With r2SCAN+rVV10, we obtain for orthorhombic MgSb (Pbca) a quadrupole coupling size (Sb) of 462 MHz and a highest NQR line (Sb) of 138 MHz.
Calculations on cubic RuInRa2O6 (Fm-3m) with r2SCAN meta-GGA yield a quadrupole coupling size (O) of 6.52 MHz and a highest NQR line (O) of 1.96 MHz.
Calculations on LiGaSiO4 (Pna21) with r2SCAN meta-GGA yield a quadrupole coupling size (Ga) of 5.13 MHz, a highest NQR line (Ga) of 2.84 MHz, a field gradient Vzz (Si) of -0.93 ×10²¹ V/m² and a field gradient's asymmetry (Si) of 0.43.
Calculations on monoclinic SrKSbS4 (P21/m) with r2SCAN+rVV10 yield a quadrupole coupling size (Sr) of 26.8 MHz, a highest NQR line (Sr) of 4.09 MHz, a field gradient Vzz (Sb) of -2.81 ×10²¹ V/m², a field gradient's asymmetry (Sb) of 0.45, a quadrupole coupling size (Sb) of 36.9 MHz and a highest NQR line (Sb) of 10.7 MHz.
With r2SCAN meta-GGA, we obtain for NbPdGe (Pnma) a quadrupole coupling size (Pd) of 24.9 MHz, a highest NQR line (Pd) of 6.90 MHz, a field gradient Vzz (Ge) of 2.93 ×10²¹ V/m², a field gradient's asymmetry (Ge) of 0.03, a quadrupole coupling size (Ge) of 13.9 MHz and a highest NQR line (Ge) of 2.31 MHz.
With r2SCAN+rVV10, we obtain for monoclinic Th2LiNa3Te6 (C2/m) a quadrupole coupling size (Th) of 234 MHz and a highest NQR line (Th) of 70.2 MHz.
With r2SCAN meta-GGA, we obtain for HfCoRhPt (Pmmm) a quadrupole coupling size (Co) of 36.7 MHz, a highest NQR line (Co) of 7.80 MHz, a field gradient Vzz (Rh) of -6.16 ×10²¹ V/m² and a field gradient's asymmetry (Rh) of 0.82.
Calculations on tetragonal TaTiSi2As2 (P4mm) with r2SCAN meta-GGA yield a quadrupole coupling size (Ta) of 796 MHz, a highest NQR line (Ta) of 171 MHz, a field gradient Vzz (Si) of -4.13 ×10²¹ V/m² and a field gradient's asymmetry (Si) of 0.06.
Calculations on tetragonal Ga2Y5As (I4/mcm) with r2SCAN meta-GGA yield a quadrupole coupling size (As) of 39.9 MHz and a highest NQR line (As) of 19.9 MHz.
With r2SCAN meta-GGA, we obtain for tetragonal InLaBa (P4/nmm) a quadrupole coupling size (La) of 19.8 MHz, a highest NQR line (La) of 4.24 MHz, a field gradient Vzz (In) of 6.26 ×10²¹ V/m², a field gradient's asymmetry (In) of 0.00, a quadrupole coupling size (In) of 117 MHz and a highest NQR line (In) of 19.5 MHz.
Calculations on orthorhombic Ce4OS4Cl2 (Cmc21) with r2SCAN meta-GGA yield a quadrupole coupling size (Cl) of 4.74 MHz and a highest NQR line (Cl) of 2.40 MHz.
Calculations on Sr2CaAg4Zn3 (P-4m2) with r2SCAN meta-GGA yield a quadrupole coupling size (Ca) of 1.46 MHz and a highest NQR line (Ca) of 0.313 MHz.
With r2SCAN meta-GGA, we obtain for hexagonal Pb3Ag3Eu2Ca (P-6m2) a quadrupole coupling size (Eu) of 24.7 MHz and a highest NQR line (Eu) of 7.41 MHz.
Calculations on tetragonal AlGaCr (P42/mmc) with r2SCAN meta-GGA yield a quadrupole coupling size (Ga) of 58.7 MHz, a highest NQR line (Ga) of 30.3 MHz, a field gradient Vzz (Al) of 5.12 ×10²¹ V/m², a field gradient's asymmetry (Al) of 0.60, a quadrupole coupling size (Al) of 18.2 MHz and a highest NQR line (Al) of 5.14 MHz.
With r2SCAN+rVV10, we obtain for trigonal La2CaAs3 (P-3m1) a quadrupole coupling size (La) of 9.36 MHz and a highest NQR line (La) of 2.00 MHz.
Calculations on orthorhombic Pd8HfSb2 (Immm) with r2SCAN meta-GGA yield a quadrupole coupling size (Sb) of 34.5 MHz and a highest NQR line (Sb) of 9.45 MHz.
Calculations on orthorhombic Be2Zn2K2Si3O11 (Imma) with r2SCAN meta-GGA yield a quadrupole coupling size (Be) of 0.331 MHz and a highest NQR line (Be) of 0.182 MHz.
Calculations on gamma-lithium iodate with r2SCAN meta-GGA yield a quadrupole coupling size (I) of 886 MHz and a highest NQR line (I) of 266 MHz.
With r2SCAN meta-GGA, we obtain for tetragonal Ru2SrGeP (I4mm) a quadrupole coupling size (Ru) of 57.1 MHz, a highest NQR line (Ru) of 17.0 MHz, a field gradient Vzz (Ge) of 8.45 ×10²¹ V/m², a field gradient's asymmetry (Ge) of 0.00, a quadrupole coupling size (Ge) of 40.1 MHz and a highest NQR line (Ge) of 6.68 MHz.
Calculations on rhombohedral In2Ni9Sc (R-3m) with r2SCAN meta-GGA yield a quadrupole coupling size (In) of 47.1 MHz and a highest NQR line (In) of 7.85 MHz.
With r2SCAN+rVV10, we obtain for triclinic C11H10ClN3O (P-1) a quadrupole coupling size (Cl) of 68.9 MHz and a highest NQR line (Cl) of 34.5 MHz.
With r2SCAN meta-GGA, we obtain for Tl4CdV5O15Cl (P4) a quadrupole coupling size (Cl) of 15.0 MHz and a highest NQR line (Cl) of 7.48 MHz.
Calculations on trigonal SrGeSeO6 (P-31c) with r2SCAN meta-GGA yield a quadrupole coupling size (O) of 8.58 MHz and a highest NQR line (O) of 2.41 MHz.
Calculations on hexagonal BiNiMg14 (P-6m2) with r2SCAN meta-GGA yield a quadrupole coupling size (Bi) of 126 MHz and a highest NQR line (Bi) of 21.0 MHz.